Simulation summary

r2SCAN+rVV10 predicts that RbTlMgBr6 (P312) has a hole eff. mass (ab plane) of 2.9 m_0 and an effective mass of holes in the c direction of 46 m_0.
DFT-r2SCAN gives Al2Ca2Hf2O9 (Pbcn, no. 60) an a-axis hole mass mh,a of 3.1 m_0, an effective mass of holes in the c direction of 4.5 m_0 and an effective mass of holes in the b direction of 9.5 m_0.
DFT-r2SCAN predicts that Ca3H10Rb4 (I4/mmm, no. 139) has a hole eff. mass (ab plane) of 3.1 m_0 and an effective mass of holes in the c direction of 27 m_0.
DFT-r2SCAN predicts that Ba2CeO6Pb (R-3, no. 148) has a hole eff. mass (ab plane) of 1.5 m_0 and an effective mass of holes in the c direction of 1.2 m_0.